Computed values

Task: estimate the r2SCAN result for VRh2Al3 in P4/mmm.
Answer: electron occupation of the 3d subshell per vanadium atom 4.0, DOS-weighted average of E − EF over occupied V 3d states -1.57 eV, electron occupation of the 4d subshell per rhodium atom 8.5, DOS-weighted average of E − EF over occupied Rh 4d states -3.43 eV, electron occupation of the 3p subshell per aluminum atom 2.1 and DOS-weighted average of E − EF over occupied Al 3p states -4.20 eV

Q: What does r2SCAN give for TiPd5In2 in I4/mmm?
A: The electron occupation of the 5p subshell per indium atom is 2.2 and the DOS-weighted average of E − EF over occupied In 5p states is -4.09 eV.